Compound & Symmetry & Functional & Remark & Result \\
\hline
LaY3Sc4O12 & Pm & r2SCAN+rVV10 & - & unit-cell volume (20 atoms) 248.6 Å³; volume per atom 12.43 Å³ \\
W$_3$VS$_8$ & Pmm2 & PBE+D3(BJ) & - & cell volume V 205.2 Å³; number of formula units Z 1; volume per atom 17.10 Å³ \\
NbWMoO9 & P3m1 & DFT (PBEsol) & doubtful & unit-cell volume 171.5 Å³; number of atoms in the cell 12 \\
BeZnSe$_2$ & I$\bar{4}$2d & PET-MAD-S 1.6 (machine-learned potential) & - & unit cell volume 315.8 Å³; number of atoms in the cell 16 \\
ZrTi2V6Mn3 & Immm & DFT (PBEsol) & - & volume of the conventional unit cell (Z = 2) 319.6 Å³ \\
Ca$_2$Zr$_3$Ni$_5$Sb$_5$ & Imm2 & DFT (PBE) & - & cell volume V (Z = 2) 605.7 Å³; volume per atom 20.19 Å³ \\
Bi$_2$OS$_2$ & P4/nmm & optB86b-vdW & - & unit cell volume (10 atoms) 219.1 Å³ \\
InSiO$_3$ & P$\bar{3}$1m & LAK & - & cell volume 137.3 Å³; number of atoms in the cell 10 \\
Sc$_5$HfPd$_4$ & P4/mmm & r2SCAN meta-GGA & - & conventional cell volume (Z = 1) 189.2 Å³ \\
Cd2SnZnO4 & Imm2 & DFT-LDA & doubtful: it relaxed to a cell whose proportions differ from the given one's by over 8% & unit-cell volume 223.5 Å³; number of atoms in the cell 16 \\
dimanganese antimonide & P4/nmm & PET-OMat-S (machine-learned potential) & not the ground state & cell volume 101.1 Å³; number of atoms in the cell 6; volume per atom 16.84 Å³ \\
CsCdI$_2$Br & Pmm2 & DFT (PBEsol) & - & cell volume V (Z = 1) 187.6 Å³; volume per atom 37.51 Å³ \\
C$_{12}$H$_{16}$F$_4$O$_4$ & P$\bar{1}$ & r2SCAN+rVV10 & - & unit cell volume 297.4 Å³; number of atoms in the cell 36; volume per atom 8.260 Å³ \\
Ta6AgAl & Pm-3 & DFT-LDA & - & cell volume V 134.3 Å³; number of formula units Z 1; volume per atom 16.78 Å³ \\
(As2)(S6)2(As4O6)2 & R-3m & HSE06+D3 & - & cell volume V (hexagonal axes, Z = 3) 2078 Å³ \\
A15 Mo$_3$Pt & - & optB86b-vdW & - & unit-cell volume (Z = 2) 124.0 Å³; volume per atom 15.50 Å³ \\
LiRuIn2 & Fm-3m & vdW-DF & - & conventional cell volume (16 atoms) 293.8 Å³ \\
W$_5$VN$_6$ & P$\bar{6}$m2 & HSE06 hybrid DFT & - & unit cell volume (12 atoms) 117.2 Å³ \\
YScFe$_2$CGe$_2$ & Cm & MACE-MPA-0 (machine-learned potential) & - & conventional cell volume (14 atoms) 214.7 Å³ \\
Ru$_{11}$TcO$_{48}$ & P1 & r2SCAN+rVV10 & - & unit cell volume 862.8 Å³; number of atoms in the cell 60; volume per atom 14.38 Å³ \\
indium bismuthide & Fm$\bar{3}$m & r2SCAN+rVV10 & - & conventional cell volume 240.6 Å³; number of formula units Z 4 \\
9R-BaGeO3 & R-3m & rigid-ion Morse (force field) & - & unit cell volume (hexagonal axes) 592.7 Å³; number of formula units Z 9 \\
CaHfNi$_2$ & P4/mmm & HSE06 hybrid DFT & - & unit-cell volume 72.80 Å³; number of formula units Z 1 \\
lead hafnate & P4mm & DFT-LDA & - & unit cell volume 68.25 Å³; number of atoms in the cell 5 \\
CsCu$_3$SSe & Cm & r2SCAN meta-GGA & - & cell volume 341.3 Å³; number of formula units Z 2; volume per atom 28.45 Å³ \\
SrMgAl2Sn & Imm2 & r2SCAN meta-GGA & - & unit-cell volume (Z = 2) 251.0 Å³ \\
Sc$_2$ZrZn$_2$ & Cmcm & r2SCAN meta-GGA & - & cell volume V (Z = 4) 389.8 Å³; volume per atom 19.49 Å³ \\
CdPb$_4$SeTe$_4$ & Imm2 & DFT (PBEsol) & - & unit-cell volume (Z = 2) 638.8 Å³ \\
PtCu$_5$ & C2/m & DFT (PBEsol) & - & unit cell volume 145.1 Å³; number of formula units Z 2 \\
V$_4$Pt$_2$C$_3$ & P$\bar{3}$m1 & r2SCAN meta-GGA & - & cell volume (Z = 1) 97.74 Å³ \\
WMoCrC$_3$ & Amm2 & MS-B86bl & - & volume of the conventional unit cell 116.5 Å³; number of atoms in the cell 12; volume per atom 9.712 Å³ \\
InGaAlP3 & Cm & GFN1-xTB (tight binding) & - & unit cell volume (Z = 2) 276.9 Å³; volume per atom 23.07 Å³ \\